First-principles data

## monoclinic BiNi2Te3 (C2/m)
r2SCAN+rVV10 results
colour CIELAB (L*): 82
colour CIELAB (a*): -1
colour CIELAB (b*): 4
colour CIELAB (C*): 5

## orthorhombic BaAgAuSe2 (Cmme)
PBEsol results
bulk modulus: 55 GPa

## NaCuF3 (Pnma)
SevenNet-0+D3(BJ) (machine-learned potential) results
remark: doubtful: it relaxed to a cell whose proportions differ from the given one's by over 8%
lowest optical phonon at the zone centre (negative if imaginary): 64.40 cm⁻¹

## BaPt2P3 (P21/c), at 600 K
r²SCAN results
cubic forces at classical thermal displacements percent of harmonic: 22
four phonon percent of heat carrying phonons scattering: 13
tunnelling percent of conductivity: 16

## crystalline NbAlN2 on amorphous HfO2
r2SCAN with HSE06 band edges results
remark: a learned potential made the glass; doubtful
hole barrier: 3.873 eV

## trigonal NaLuTe2 (P-3m1)
r2SCAN shifted to the HSE06 gap with spin–orbit coupling results
calculated onset above band gap: 1.06 eV
onset of direct absorption at 10 per μm: 2.86 eV
direct absorption at 589 nm: 0.00 per μm
efficiency of an ideal solar cell 0.5 μm thick by direct absorption: 5.6 %

## monoclinic RbAcW2O8 (C2/m)
r²SCAN results
formation energy: -2.78 eV/atom

## rhombohedral Ti2V3Ni (R-3m)
MACE-MPA-0 (machine-learned potential) results
remark: without LO-TO splitting
highest zone-center phonon: 242 cm-1

## Nb5Te2 (I4/mmm)
rVV10 results
elastic constant C33: 75.43 GPa
elastic constant C44: 8.67 GPa
Poisson's ratio (Hill average): 0.352

## tetragonal Mn6Zn2CN (P4/mmm)
r²SCAN results
interband ε2 (3 eV): 12
interband ε2 (5 eV): 7.9

## monoclinic Cu3AuZn6 (P21/m)
r²SCAN results
states at Fermi level with spin-orbit coupling: 0.24 per eV per atom

## amorphous Zr0.7Sc0.3O1.85 on 4H-SiC
r²SCAN results
remark: a learned potential made the glass
insulator density: 4.909 g/cm³
insulator's optical permittivity: 4.444